Cl on O's site in BaSb2O6 (P-31m) was studied in DD-RSH-CAM (remark: further charges may be stable), where its (+1/−1) CTL above the VBM equals 5.89 eV and its (+1/−1) CTL below the CBM equals 0.91 eV. Within r²SCAN+rVV10 with HSE06 band edges, interstitial cadmium in ordered Hg0.5Cd0.5S (Pna21) (remark: further charges may be stable) is found to have a (+2/+1) CTL above the VBM of 1.29 eV, a (+2/+1) CTL below the CBM of 0.03 eV, a (+1/0) CTL above the VBM of 1.31 eV and a (+1/0) CTL below the CBM of 0.01 eV. Within r²SCAN+rVV10 with HSE06 band edges, substitutional silicon on the gallium site in Ba2GaGeN (P21/m) (remark: further charges may be stable) is found to have a (+1/0) CTL above the VBM of 0.37 eV and a (+1/0) CTL below the CBM of 0.01 eV. A zirconium monovacancy in ordered Hf0.25Zr0.75O2 (I-42m) (2b site (0, 0, 0.5)) was studied in r²SCAN with HSE06 band edges, where its (+4/+3) CTL above the VBM equals 0.91 eV, its (+4/+3) CTL below the CBM equals 4.92 eV, its (+1/0) CTL above the VBM equals 1.80 eV, its (+1/0) CTL below the CBM equals 4.03 eV, its (0/−4) CTL above the VBM equals 1.83 eV and its (0/−4) CTL below the CBM equals 4.00 eV. Substitutional zinc adjacent to copper at an interstitial site in Si (silicon) was studied in r²SCAN, where its (+1/0) CTL above the VBM equals -0.04 eV and its (0/−1) CTL above the VBM equals 0.22 eV. Within HSE, substitutional fluorine on the oxygen site in RbSmMo2O8 (Pbcn) (on the 8d position, fractional coordinates 0.24, 0.41, 0.68) (remark: 4f levels left out) is found to have a (+1/0) CTL above the VBM of 3.64 eV and a (+1/0) CTL below the CBM of 1.47 eV. Within HSE, Ni on Na's site in antifluorite Na2S (Fm-3m) is found to have a (+1/0) CTL above the VBM of 1.81 eV and a (+1/0) CTL below the CBM of 1.72 eV. Substitutional nitrogen on the tellurium site in Ag2CdGeTeSe3 (Cm) was studied in r²SCAN+rVV10 with HSE06 band edges, where its (0/−1) CTL above the VBM equals 0.03 eV and its (0/−1) CTL below the CBM equals 0.66 eV. Within r²SCAN, substitutional hafnium on the titanium site in amorphous Ti33.33O66.67 (at.%) (mean across sites) (remark: the same calculation in HSE06 failed its lab check; a learned potential made the glass) is found to have a (+1/0) CTL above the VBM of 0.15 eV and a (0/−1) CTL above the VBM of 2.89 eV. Interstitial H in Bi2Ti4O11 (C2/c) was studied in HSE, where its (+1/0) CTL above the VBM equals 3.53 eV, its (+1/0) CTL below the CBM equals 0.07 eV, its (0/−1) CTL above the VBM equals 3.54 eV and its (0/−1) CTL below the CBM equals 0.06 eV. Within HSE, substitutional lanthanum on the barium site in Ba2TiS4 (P21/m) (2e site (0.21, 0.25, 0.04)) is found to have a (+1/0) CTL above the VBM of 2.62 eV and a (+1/0) CTL below the CBM of 0.68 eV. P on Sc's site in amorphous Sc2O3 (mean over sites) was studied in HSE (remark: this method failed its lab check; a learned potential made the glass), where its (+2/0) CTL above the VBM equals 3.65 eV and its (+2/0) CTL below the CBM equals 1.84 eV.